Calculated properties

TaSn in No. 194; PET-OMAD-S (machine-learned potential); volume of the unit cell (8 atoms): 207.8 Å³
Li6In5Al in No. 156; SevenNet-0 (machine-learned potential); cell volume: 237.8 Å³; number of formula units Z: 1
V2Ga5 in No. 127; DFT-r2SCAN; cell volume V: 216.3 Å³; number of formula units Z: 2
PaGe3 in No. 221; DFT-r2SCAN; volume of the conventional unit cell: 77.00 Å³; number of atoms in the cell: 4
Mg5In in No. 155; DFT-PBE; unit cell volume (hexagonal axes): 413.7 Å³; number of atoms in the cell: 18
SrLi2Y3S6 in C2/m; r²SCAN+SOC; volume of the conventional unit cell (Z = 2): 527.6 Å³; volume per atom: 21.98 Å³
ScZrCo2Si2 in No. 11; DFT-r2SCAN; volume of the unit cell (Z = 2): 176.8 Å³
La2Cd2Ge in No. 63; DFT-r2SCAN; unit-cell volume: 568.4 Å³; number of atoms in the cell: 20
TeClF5 in No. 9; r²SCAN+D4; volume of the conventional unit cell (Z = 4): 495.3 Å³
Sc5Ga3N8 in R-3m; DFT-r2SCAN; unit-cell volume (hexagonal axes): 509.6 Å³; number of atoms in the cell: 48
CaRu2Ga3 in No. 63; DFT-PBEsol; conventional cell volume: 426.1 Å³; number of formula units Z: 4
Hg3Zn in Pm-3m; DFT-PBEsol; unit-cell volume: 83.60 Å³; number of formula units Z: 1; volume per atom: 20.90 Å³
NbVI6 in No. 10; r²SCAN+rVV10; conventional cell volume: 553.0 Å³; number of atoms in the cell: 16; volume per atom: 34.56 Å³
CsTlPb2Br6 in No. 146; r²SCAN+rVV10; volume of the conventional unit cell (hexagonal axes, 30 atoms): 1161 Å³
Cu2GaScS4 in No. 82; MACE-MPA-0 (machine-learned potential); unit-cell volume: 325.2 Å³; number of atoms in the cell: 16
Cs2TeO3 in No. 150; DFT-r2SCAN; unit-cell volume (Z = 2): 319.6 Å³
Pd2Cu in No. 71; DFT-r2SCAN; volume of the conventional unit cell (Z = 2): 83.40 Å³; volume per atom: 13.90 Å³
Li2(H2PO4)2·H2O in No. 1; r²SCAN+D4; unit cell volume: 179.2 Å³; number of atoms in the cell: 19
NbVN in No. 129; r²SCAN+rVV10; volume of the conventional unit cell: 70.59 Å³; number of atoms in the cell: 6
Au5Ga2Pb2 in C2/m; DFT-r2SCAN; conventional cell volume (Z = 2): 384.4 Å³; volume per atom: 21.36 Å³
Ca2Yb2Sb2O in No. 139; r²SCAN+rVV10; conventional cell volume (14 atoms): 344.5 Å³; volume per atom: 24.61 Å³
NbSiBi in No. 129; PET-MAD-S 1.6 (machine-learned potential); unit cell volume: 117.5 Å³; number of formula units Z: 2; volume per atom: 19.58 Å³
brannerite-type MgV2O6; vdW-DF-cx; cell volume V (Z = 2): 198.4 Å³; volume per atom: 11.02 Å³
CrMn2Ni in P4/mmm; DFT-PBEsol (remark: doubtful); unit cell volume (Z = 1): 45.36 Å³; volume per atom: 11.34 Å³
PbCdF6 in No. 148; DFT-r2SCAN; conventional cell volume (hexagonal axes, Z = 3): 374.9 Å³
CdAs2O6 in No. 162; DFT-PBEsol; cell volume V: 102.5 Å³; number of atoms in the cell: 9
Li9BiSb2 in No. 71; SevenNet-l3i5+D3(BJ) (machine-learned potential); unit cell volume: 402.8 Å³; number of atoms in the cell: 24
InPb2NbO6 in P4/mmm; SevenNet-0 (machine-learned potential); volume of the unit cell (10 atoms): 144.2 Å³
Zr2TiO6 in No. 164; DFT (LDA); cell volume (9 atoms): 90.06 Å³; volume per atom: 10.01 Å³
V4NO in No. 109; PET-OMat-S (machine-learned potential); unit cell volume (24 atoms): 290.6 Å³
Li2PbO3 in No. 71; DFT-r2SCAN; volume of the conventional unit cell (12 atoms): 127.2 Å³; volume per atom: 10.60 Å³
Ca2AgGaSe4 in I-42m; DFT (LDA); unit-cell volume: 453.5 Å³; number of formula units Z: 2